First-principles data

tetragonal Cu2HgTiSe4 in I-42m / GGA-PBEsol / atomic volume 23 Å³/atom